Calculated properties

Q: What does r2SCAN+rVV10 give for C12H17Cl3N2Pd in P-1?
A: The electron density of states mass is 9.9 m_e, the effective density of conduction states at 300 K is 7.9e+20 per cm³, the distance to the next conduction band is 0.00 eV, the hole density of states mass is 18 m_e, the effective density of valence states at 300 K is 1.9e+21 per cm³ and the distance to the next valence band is 0.01 eV.

Q: What does r2SCAN+rVV10 give for C6H12O2 in P-1?
A: The electron density of states mass is 9.2 m_e, the effective density of conduction states at 300 K is 7e+20 per cm³, the distance to the next conduction band is 0.08 eV, the hole mass is 32 m_e, the hole density of states mass is 18 m_e and the effective density of valence states at 300 K is 1.9e+21 per cm³.

Task: estimate the r²SCAN result for CaNbSi2O7 in C2.
Answer: electron density of states mass 3.1 m_e, effective density of conduction states at 300 K 1.4e+20 per cm³, distance to the next conduction band of its spin 0.25 eV, distance to the conduction bottom of the other spin 0.50 eV, hole mass 20 m_e and hole density of states mass 13 m_e

Task: estimate the r2SCAN+rVV10 result for C11H7NO6 in P-1.
Answer: electron density of states mass 7.9 m_e, effective density of conduction states at 300 K 5.6e+20 per cm³, distance to the next conduction band 0.10 eV, hole mass 4.9 m_e, hole density of states mass 6.2 m_e and effective density of valence states at 300 K 3.9e+20 per cm³

Q: What does r2SCAN+rVV10 give for KTlIn2Cl4 in P2/m?
A: The electron density of states mass is 0.50 m_e, the effective density of conduction states at 300 K is 8.8e+18 per cm³, the distance to the next conduction band is 0.20 eV, the hole mass is 0.42 m_e, the hole density of states mass is 0.57 m_e and the effective density of valence states at 300 K is 1.1e+19 per cm³.

Q: What does r²SCAN give for ZnTiAs2O6 in Pm?
A: The electron density of states mass is 4.4 m_e, the effective density of conduction states at 300 K is 2.3e+20 per cm³, the distance to the next conduction band is 0.33 eV, the hole mass is 3.4 m_e, the hole density of states mass is 4.3 m_e and the effective density of valence states at 300 K is 2.2e+20 per cm³.

Q: What does r²SCAN give for FeSi4As4 in P1?
A: The electron density of states mass is 1.7 m_e, the effective density of conduction states at 300 K is 5.6e+19 per cm³, the distance to the next conduction band is 0.14 eV, the hole mass is 2.1 m_e, the hole density of states mass is 3.9 m_e and the effective density of valence states at 300 K is 1.9e+20 per cm³.

Task: estimate the r2SCAN+rVV10 result for Rb2Bi2US6 in C2/m.
Answer: electron density of states mass 12 m_e, effective density of conduction states at 300 K 1e+21 per cm³, distance to the next conduction band of its spin 0.00 eV, hole mass 24 m_e, hole density of states mass 13 m_e and effective density of valence states at 300 K 1.1e+21 per cm³

Q: What does r²SCAN give for SrCu2S2 in Pnma?
A: The electron density of states mass is 0.29 m_e, the effective density of conduction states at 300 K is 3.9e+18 per cm³, the distance to the next conduction band is 0.34 eV, the hole mass is 0.85 m_e, the hole density of states mass is 1.2 m_e and the effective density of valence states at 300 K is 3.2e+19 per cm³.

Task: estimate the r²SCAN result for FrLa3F10 in Fm-3m.
Answer: electron density of states mass 3.8 m_e, effective density of conduction states at 300 K 1.9e+20 per cm³, distance to the next conduction band 0.18 eV, hole mass 14 m_e, hole density of states mass 17 m_e and effective density of valence states at 300 K 1.8e+21 per cm³

Task: estimate the r2SCAN+rVV10 result for C5H6Cl2HgI2N2 in P-1.
Answer: electron density of states mass 2.9 m_e, effective density of conduction states at 300 K 1.2e+20 per cm³, distance to the next conduction band 0.00 eV, hole mass 3.8 m_e, hole density of states mass 3.3 m_e and effective density of valence states at 300 K 1.5e+20 per cm³

Task: estimate the r²SCAN result for Cs4AmO5 in I4.
Answer: electron density of states mass 22 m_e, effective density of conduction states at 300 K 2.6e+21 per cm³, distance to the next conduction band of its spin 0.01 eV, hole mass 13 m_e, hole density of states mass 15 m_e and effective density of valence states at 300 K 1.4e+21 per cm³